DFT results

compound  space group  system  functional  calculated bandgap energy [eV]  measured
Ge2 Re1  #12  -  r2SCAN  0.0  -
Bi2 Pb2 S5  -  freestanding sheet, two layers, parallel, S over Bi  sX-LDA  1.0  -
SnO  Pca21  at 6 GPa  HSE06  1.7  SnO (P4/nmm) at ambient pressure: band gap 0.7 eV (indirect, approximate)
K1 Li1 Se1  #187  on the lattice of KLiS  GW (G0W0 from HSE06)  4.4  -
Ge1 Lu1 Si4 Th2  #38  -  HSE06  0.0  -
Ra2Pa2O7  Imma  -  HSE06  4.9  -
Co2 La8 S1  #12  -  r2SCAN  0.0  -
Nb1 Ni1 Rb2 S4  #70  -  HSE06  2.7  -
As1 Hf1 Rh1  #62  -  HSE06  0.0  -
Au1 Rh1 S2  #15  -  HSE06  1.1  -
BiMnBr5  C2/c  -  HSE06  2.6  -
K1 O3 Ta1  #221  -  DD-RSH-CAM with spin-orbit coupling  4.4  band gap 3.5 eV (perovskite)
Cl6 Cr2 Na1  #12  -  HSE06  0.4  -
Al6 Ba3 La6 O35 Re4 Sr6  #71  -  HSE06  2.8  -
Ge2 S1 Se3  #8  -3.6% biaxial strain in the (001) plane, other dimensions held  QSGW  2.7  -
Cs2 Mo3 O12 Te1  #173  -  HSE06  3.9  -
Mn1 O6 Rh1 Sr2  #87  -  HSE06  0.0  -
Cu1 Nb1 O3  #12  -  r2SCANh  2.0  band gap 2.0 eV (monoclinic)
Co1 Rh3 S4 Sb4  #146  on the lattice of CoRh3As4S4  LC-ωPBE  5.9  -
corundum-type Ga2O3  -  -  HSE06  4.7  band gap 5.1 eV (α, corundum)
Ga1 Na1 Te2  #122  -  TPSSh  2.2  -
Mg7 N6 Si1  #72  -  DD-RSH-CAM  3.4  -
Mg1 S2 Zn1  #122  -  HSE06  4.0  -
Ba2 Pb1 Se3 Sr1 Te1  #6  -  DD-r2SCANH  3.2  -
CsK2ScP2O8  P-3m1  +1.2% uniaxial strain along [11-20]  HSE06  6.1  -
Cu1 F6 K1 Ni1  #62  -  r2SCAN+U  0.1  -
Bi2 Ca1 O6  #162  -  LDA  1.1  -
C9H6N12S4Zn4  #160  -  HSE06  4.9  -
Al4 Ir6 Ta1 V1  #139  -1.2% uniaxial strain along [001]  vdW-DF-cx  0.0  -
Au1 Na2 O4 Ta1  #15  -  HSE06  3.1  -
Ti2Cr3Si  P63/mmc  -  r2SCAN  0.0  -
Mo1 N1  #194  -0.75% uniaxial strain along [0001]  PBEsol  0.0  unstrained Mo1 N1 (hexagonal, ordered, P63mc): band gap 0 eV (a metal, no gap)